DFT results

SiTe (R3m) was studied in HSE06, where its computed electronic band gap equals 0.2 eV. In experiments on SiTe (amorphous), the optical gap is 1.24 eV (mobility edge to mobility edge transition, pump-probe reflectivity). Within r²SCAN shifted to the HSE06 gap, Mn2Ba2As2O (C2/m) is found to have a computed absorption onset energy minus bandgap of 0.24 eV, a direct absorption onset at α = 10 μm⁻¹ of 2.33 eV, an α_direct at λ = 589 nm of 3.6 per μm and a theoretical maximum power conversion efficiency of a 0.5 μm thick solar cell from direct absorption of 24.6 %. In4AsPSb2 (I-4) was studied in r2SCAN, where its transverse acoustic velocity vT in polycrystalline form equals 2.219 km/s and its elastic Debye temperature θD equals 234.7 K. GaZnY (P63/mmc) was studied in r2SCAN, where its magnetization M equals 0.0 μ_B/atom. In on the Se site (InSe) in In2Se3 (Cc) (site 4a: 0.12 0.42 0.35) was studied in r²SCAN+rVV10 with HSE06 band edges (remark: further charges may be stable), where its N_unpaired (q = +3) equals 0.00, its N_unpaired (q = +2) equals 1, its N_unpaired (q = +1) equals 0.00 and its N_unpaired (q = -1) equals 0.00. B4P2AsSb (Amm2) (at p = 2.5 GPa) was studied in PBEsol (remark: without LO-TO splitting), where its highest-frequency Γ mode without LO–TO splitting equals 762 cm-1. Within r²SCAN+rVV10, cubic NbC(100)/B1 MgO(100) is found to have a minimum distance across the interface d_min of 2.83 Å and an interface dipole Δ of 0.682 eV. Within r²SCAN+rVV10, Ba2OSe (Cmc21) is found to have a band-gap shift per unit pressure of -7.8 meV/GPa, a computed band gap volume deformation potential of 0.30 eV and a modulus of hydrostatic compression of 38.3 GPa. Within r2SCAN, NaSnAsO7C (P21) is found to have a convex hull distance ΔE_hull of 56 meV atom⁻¹, a cohesive energy of the solid of 4.74 eV/atom, a calculated density of 3.57 g cm⁻³ and a ΔEf with SOC of -1.586 eV/atom. CB electrons in BaIn2P4O14 (C2/c) was studied in r²SCAN + SOC, where its Seebeck coefficient at 900 K and a carrier concentration of 1e+18 cm⁻³ equals -550 μV/K, its Seebeck coefficient at 900 K and a carrier concentration of 1e+19 cm⁻³ equals -354 μV/K and its Seebeck coefficient at 900 K and a carrier concentration of 1e+20 cm⁻³ equals -169 μV/K. PrBS3 (Pna21) (at 300 K) was studied in r2SCAN, where its median free path ℓ of the phonons that carry heat equals 31 nm, its median group velocity of heat-carrying phonons equals 2.6 km/s and its median phonon scattering time for heat-carrying modes equals 10 ps. Within r2SCAN, Zr3RhIr2Ga3 (P-62m) is found to have an average volume per atom of 17 A^3/atom. Cs3Sb2I9 (P-3m1) was studied in SCAN, where its heat of formation equals -1.0 eV/atom. V2TaC2 (R-3m) was studied in r2SCAN, where its average volume per atom equals 11 A^3/atom. Within HSE06, a vacancy–P defect pair (VSi–PSi) in ZrSiO4 (I41/amd) (remark: P_Si–v_Si can rearrange into a lower defect; v_Si(0) can rearrange into a lower defect; the host may rearrange around v_Si(0); v_Si can rearrange into a lower defect) is found to have a binding energy Eb (neutral pair from neutral constituents, energy released on pairing) of 3.78 eV. Ga2Zn3Ag6 (P-1) was studied in r2SCAN, where its electric field gradient (EFG) Vzz at gallium nuclei equals 5.75 ×10²¹ V/m², its EFG asymmetry (Ga) equals 0.68, its magnitude of the Ga quadrupole coupling constant equals 23.8 MHz and its highest-frequency Ga NQR line equals 12.8 MHz. Mn5Si3-type Y5Si3(0001)/hexagonal MoS2(0001) was studied in r²SCAN+rVV10, where its minimum distance across the interface d_min equals 2.73 Å and its interface dipole Δ equals -2.31 eV. Hf2GeN (P63/mmc) was studied in r2SCAN, where its number of 2p electrons per nitrogen atom in filled states equals 4.0 and its occupied N 2p band center relative to the Fermi level equals -6.10 eV. MgPt4 (Imma) was studied in r2SCAN, where its real part of the dielectric function at 633 nm equals -15 and its ε2 at 633 nm equals 26. YbHfP2O8 (C2/m) was studied in r2SCAN, where its r²SCAN energy gap without spin-orbit interaction equals 0.11 eV. AuAgS (Ima2) (P1 site ordering, fraction of unlike pairs = 50%) was studied in PET-OMat-S+D3(BJ) (machine-learned potential), where its compression modulus equals 33 GPa. AgRb3F8 (P63mc) was studied in r2SCAN, where its average volume per atom equals 18 A^3/atom. Ni2SbTe2 (P63/mmc) was studied in r2SCAN, where its critical temperature Tc (Coulomb pseudopotential μ* = 0.10) equals 0.00 K and its critical temperature Tc (Coulomb pseudopotential μ* = 0.16) equals 0.00 K. Within r²SCAN+U, VO2(M1) (P21/c) is found to have a % change in a per 1% change in cell volume of 0.33, a percentage b-axis strain at 1% volumetric strain of 0.38 and an axial strain εc (%) at a volume strain of 1% of 0.31. Within PBEsol, In2AlSbAs2 (P3m1) is found to have a softest optical mode frequency at q = 0 (negative if unstable) of 31.76 cm-1, a lattice thermal conductivity (κxx + κyy + κzz)/3 at 300 K of 8.551 W m⁻¹ K⁻¹, a κph(300 K) perpendicular to the c axis of 9.599 W m⁻¹ K⁻¹ and a Tr(κL)/3 at 300 K with zero isotopic mass variance of 8.570 W m⁻¹ K⁻¹. Within r2SCAN, AuAgMg2 (P4/mmm) is found to have a ⟨q_Bader⟩(Mg) of 1.59 e, a ⟨q_Bader⟩(Ag) of -1.29 e and a ⟨q_Bader⟩(Au) of -1.89 e. Within r²SCAN + SOC, CB electrons in Bi2TeO6 (P21/c) is found to have a Seebeck coefficient at 600 K and a carrier concentration of 1e+18 cm⁻³ of -758 μV/K, a Seebeck coefficient at 600 K and a carrier concentration of 1e+19 cm⁻³ of -559 μV/K, a Seebeck coefficient at 600 K and a carrier concentration of 1e+20 cm⁻³ of -361 μV/K and a Seebeck coefficient at 600 K and a carrier concentration of 1e+21 cm⁻³ of -165 μV/K. Rb2TlTaSe4 (I-42m) was studied in r²SCAN+rVV10 shifted to the HSE06 gap, where its RI (long-wavelength limit) equals 2.29, its high-frequency dielectric constant equals 5.27, its optical constant n at 589 nm equals 2.47, its Δn (long-wavelength limit) equals 0.249, its birefringence value (Δn) at λ = 589 nm equals 0.326 and its Abbe number (νd) equals 9.1. Ga2Zn3Ca3 (Cmcm) was studied in r2SCAN, where its small-sphere absorption in water over the 400–700 nm range equals 22 μm²/μm³ and its small-sphere absorption in water over the 700–1350 nm range equals 5.3 μm²/μm³. Fe3MnO5 (Cmcm) was studied in r²SCAN+U shifted to the HSE06 gap, where its computed absorption onset energy minus bandgap equals 0.13 eV, its direct absorption onset at α = 10 μm⁻¹ equals 1.96 eV, its α_direct at λ = 589 nm equals 14 per μm and its theoretical maximum power conversion efficiency of a 0.5 μm thick solar cell from direct absorption equals 24.8 %. Hf4InN (P2/m) was studied in r2SCAN, where its ⟨V_Bader⟩(Hf) equals 18.8 Å^3, its ⟨V_Bader⟩(In) equals 25.6 Å^3 and its ⟨V_Bader⟩(N) equals 11.8 Å^3. amorphous Co65Cr23Hf12 was studied in r2SCAN (remark: a learned potential made the glass), where its mass density (ρ) equals 9.401 g cm⁻³ and its formation energy E_f equals 0.130 eV/atom.